Simulation summary

compound; theory; remark; log10 of the maximum achievable doping in cm⁻³
germanium–silicon with 50% silicon content, grown at 750 °C and doped with gallium to 10^17.9 atoms/cm³; r2SCAN; in holes, at the solubility limit; 20.54